Calculated properties

Crystal & Symmetry & Functional & Result \\
\hline
La$_{11}$LuRu$_{36}$Si$_{23}$C & Amm2 & r2SCAN & cell volume 2370 Å³; number of atoms in the cell 144 \\
TaNi$_{2}$In & Fm-3m & SOGGA & cell volume (16 atoms) 225.3 Å³ \\
ZrSi$_{2}$O$_{6}$ & C222 & rigid-ion Morse (force field) & cell volume (Z = 2) 319.3 Å³ \\
AlBiS & C2/m & r2SCAN+D3(BJ) & cell volume (12 atoms) 325.4 Å³ \\